With r2SCAN, we obtain for Ni2CuSi2 (P21/m) a volume of the conventional unit cell (Z = 8) of 478.8 Å³ and a volume per atom of 11.97 Å³.

Calculations on Sc3Ga2N5 (I4/mmm) with PET-OMAD-S (machine-learned potential) yield a conventional cell volume of 211.4 Å³ and a number of formula units Z of 2.

Calculations on BaAl2C2 (P-3m1) with r2SCAN yield a unit cell volume (Z = 1) of 76.45 Å³ and a volume per atom of 15.29 Å³.

With r2SCAN+rVV10, we obtain for epsilon-Bi2O3 a unit cell volume of 346.2 Å³ and a number of atoms in the cell of 20.

Calculations on VPtIn (Amm2) with PBE yield a cell volume (18 atoms) of 308.7 Å³ and a volume per atom of 17.15 Å³.

Calculations on Ti4NiCu (P4/mmm) with r2SCAN yield a cell volume of 89.01 Å³ and a number of atoms in the cell of 6.

Calculations on Sc3Al(BO3)4 (R32) with r2SCAN yield a conventional cell volume (hexagonal axes, 60 atoms) of 610.2 Å³.

With PBEsol, we obtain for VMnZn6 (P4/mmm) (remark: doubtful) a unit cell volume of 105.0 Å³, a number of formula units Z of 1 and a volume per atom of 13.12 Å³.

Calculations on La2Rh2In (P4/mbm) with r2SCAN+rVV10 yield a volume of the conventional unit cell of 230.2 Å³, a number of atoms in the cell of 10 and a volume per atom of 23.02 Å³.

Calculations on K2PbI2F2 (I4/mmm) with r2SCAN+rVV10 yield a cell volume V of 419.2 Å³, a number of atoms in the cell of 14 and a volume per atom of 29.94 Å³.

Calculations on In7PBi4Sb2 (R3m) with SevenNet-l3i5 (machine-learned potential) yield a volume of the unit cell (hexagonal axes) of 1570 Å³, a number of atoms in the cell of 42 and a volume per atom of 37.38 Å³.

With PBEsol, we obtain for TiTa3Co8 (P-4m2) a cell volume V (Z = 1) of 144.8 Å³.

With r2SCAN, we obtain for V2Mo3Ru (I41/amd) a conventional cell volume (24 atoms) of 347.0 Å³ and a volume per atom of 14.46 Å³.

Calculations on ScPd9Al2 (P4/mmm) with r2SCAN yield a volume of the conventional unit cell (12 atoms) of 178.8 Å³ and a volume per atom of 14.90 Å³.

With PBEsol, we obtain for Al2Cu (C2/m) a conventional cell volume of 172.4 Å³ and a number of formula units Z of 4.

Calculations on MgCdZnS3 (Imm2) with r2SCAN yield a cell volume V (Z = 2) of 269.3 Å³.

Calculations on NbSeF3 (R3m) with r2SCAN+D4 yield a unit cell volume (hexagonal axes, Z = 3) of 350.7 Å³.

With PBEsol, we obtain for face-centered cubic Ti a unit cell volume (4 atoms) of 66.50 Å³.

Calculations on Fe2CoPd (P4/mmm) with LDA yield a cell volume V (4 atoms) of 46.51 Å³.

With PBEsol, we obtain for Cs5CuSbAs (R3m) a conventional cell volume (hexagonal axes, 24 atoms) of 952.8 Å³ and a volume per atom of 39.70 Å³.

With r2SCAN+rVV10, we obtain for Al(SeO3)Cl·6H2O (R3) a unit cell volume (hexagonal axes, 72 atoms) of 618.5 Å³.

With r2SCAN, we obtain for Ba8Zn4TaW3O24 (Pm-3m) a conventional cell volume of 538.8 Å³ and a number of atoms in the cell of 40.

With PBEsol, we obtain for ZrHf2NbSi4 (Pmmm) a unit cell volume (Z = 1) of 134.0 Å³.

Calculations on Sr5CaO6 (C2/m) with PET-MAD-S 1.6 (machine-learned potential) yield a volume of the conventional unit cell of 400.3 Å³, a number of formula units Z of 2 and a volume per atom of 16.68 Å³.

Calculations on LaSI (Pbca) with r2SCAN+rVV10 yield a conventional cell volume of 762.5 Å³ and a number of formula units Z of 8.

With PET-MAD-S 1.6 (machine-learned potential), we obtain for RuPtCuAl3 (Amm2) a unit cell volume of 167.4 Å³ and a number of atoms in the cell of 12.

With r2SCAN, we obtain for HfNi2Cu (Pmmn) a unit-cell volume of 104.3 Å³, a number of atoms in the cell of 8 and a volume per atom of 13.04 Å³.

Calculations on MgHg4SSeTe3 (Cm) with HISS yield a unit cell volume (20 atoms) of 615.7 Å³.

With r2SCAN, we obtain for NaCr2O4 (Cmcm) a unit cell volume (Z = 4) of 269.9 Å³.

Calculations on ordered Rb2MgI0.5Cl0.5Br3 (C2/m) with PBEsol yield a conventional cell volume of 959.6 Å³ and a number of atoms in the cell of 28.

Calculations on ScLuAl2O6 (P-3m1) with PBE yield a volume of the conventional unit cell (Z = 1) of 110.9 Å³ and a volume per atom of 11.09 Å³.

With r2SCAN, we obtain for TaVC2 (R-3m) a unit cell volume (hexagonal axes) of 121.7 Å³ and a number of atoms in the cell of 12.